At the HSE06 level, NbIr in P4/mmm (+0.8% biaxial strain in the (110) plane) shows a density of states within about 0.2 eV of the Fermi level of 0.675 states/eV per atom, a mean Fermi velocity of 7.305 10⁵ m/s, an energy relative to the unstrained cell of 2.718 meV/atom and a mean in-plane stress, positive in tension of 3.264 GPa.
According to r2SCAN+rVV10, Bi$_{4}$Pd$_{3}$CaBa$_{2}$ in P$\bar{4}$m2 has a unscreened plasma energy of free electrons of 3.03 eV, a least unscreened plasma energy over polarisations of 1.54 eV, a lowest plasmon of 11.45 eV, a sunlight absorbed by an opaque piece of 51 %, a daylight through a 10 nm film of 45 % and a width of hyperbolic range of 0.00 eV.